First-principles data

[r2SCAN+rVV10] MnAl2Te4 [I-4, #82]: volume of the unit cell (Z = 2) = 440.7 Å³
[GGA-PBE] MgSc2O4 [Fd-3m, #227]: cell volume = 689.2 Å³, number of formula units Z = 8
[r2SCAN+U] TlNiMo2O8 [P-3m1, #164]: unit cell volume (12 atoms) = 184.6 Å³, volume per atom = 15.38 Å³
[PET-OMat-S (machine-learned potential)] Ru5NiAl6 [Cmmm, #65]: unit-cell volume = 319.7 Å³, number of formula units Z = 2
[SevenNet-0 (machine-learned potential)] GeCO4 [P2, #3]: unit cell volume (18 atoms) = 190.5 Å³, volume per atom = 10.58 Å³
[r²SCAN] Cs2InCl5 [P4/mmm, #123]: unit cell volume (Z = 1) = 288.9 Å³
[r2SCAN+rVV10] NaGeNbO5 [Cc]: cell volume (Z = 4) = 406.7 Å³
[r²SCAN] La6Mg5Bi [Cmmm, #65]: unit-cell volume = 759.8 Å³, number of formula units Z = 2
[r2SCAN+U] Ac3Be2CrO8 [P-3m1, #164]: unit cell volume (14 atoms) = 174.0 Å³, volume per atom = 12.43 Å³
[r2SCAN+U] MgNiPt2O6 [Cmmm, #65]: unit cell volume (20 atoms) = 211.6 Å³, volume per atom = 10.58 Å³
[BLYP] In2GaP2As [P3m1, #156]: unit cell volume (Z = 1) = 164.3 Å³
[r²SCAN] Ca3GeN [Pm-3m]: unit cell volume (Z = 1) = 110.1 Å³
[rev-vdW-DF2] SrSb2SeF [Cmcm, #63]: cell volume V (Z = 4) = 516.6 Å³, volume per atom = 25.83 Å³
[r²SCAN] WB4 [P63/mmc]: cell volume V = 82.60 Å³, number of atoms in the cell = 10
[PET-MAD-S 1.6 (machine-learned potential)] Zr4PbCdC2 [P-6m2, #187]: cell volume (8 atoms) = 148.2 Å³, volume per atom = 18.53 Å³
[rev-vdW-DF2] Au4C2Ge [R3m, #160]: cell volume (hexagonal axes) = 336.4 Å³, number of atoms in the cell = 21
[PET-MAD-S 1.6 (machine-learned potential)] ScBSe3 [R-3c, #167]: conventional cell volume (hexagonal axes) = 674.6 Å³, number of formula units Z = 6, volume per atom = 22.49 Å³
[r²SCAN] Sc3Au2Al4 [C2/m]: unit-cell volume (18 atoms) = 331.9 Å³, volume per atom = 18.44 Å³
[r²SCAN] MgPd6In [P4/mmm]: cell volume V (8 atoms) = 124.7 Å³, volume per atom = 15.59 Å³
[r²SCAN] GdNbO4 [P2/c]: volume of the conventional unit cell = 151.1 Å³, number of atoms in the cell = 12
[rev-vdW-DF2] HfTaSe4 [P-3m1, #164]: cell volume = 139.3 Å³, number of atoms in the cell = 6, volume per atom = 23.22 Å³
[r²SCAN] CaIr4Ga4 [P4/mmm]: cell volume = 145.1 Å³, number of atoms in the cell = 9
[HSE] CaO [P63/mmc]: volume of the conventional unit cell = 221.6 Å³, number of atoms in the cell = 16
[GGA-PBEsol] ordered AlAs0.8Sb0.2 [I-4, #82]: cell volume (20 atoms) = 481.6 Å³
[r²SCAN] Zr4SiSb7 [Pm, #6]: unit cell volume (12 atoms) = 279.6 Å³
[Stillinger-Weber (force field)] CdZnS2 [P3m1, #156]: conventional cell volume = 88.62 Å³, number of formula units Z = 1, volume per atom = 22.15 Å³
[HSE] NiAs2O6 [P42/mnm]: conventional cell volume (Z = 2) = 167.2 Å³
[optB86b-vdW] LiGe3AsTe5 [R3m, #160]: unit cell volume (hexagonal axes, Z = 3) = 793.8 Å³, volume per atom = 26.46 Å³
[r²SCAN] Y3O [R-3c, #167]: unit cell volume (hexagonal axes) = 559.9 Å³, number of formula units Z = 6
[MACE-MPA-0 (machine-learned potential)] SrHfCu4Al2 [P-6m2, #187]: volume of the conventional unit cell (Z = 1) = 144.1 Å³
[r2SCANh] YGaO2 [R3m, #160]: volume of the conventional unit cell (hexagonal axes) = 205.0 Å³, number of formula units Z = 3, volume per atom = 17.08 Å³
[rigid-ion Morse (force field)] Mg7MnO8 [P4/mmm, #123]: volume of the conventional unit cell = 155.3 Å³, number of formula units Z = 1, volume per atom = 9.704 Å³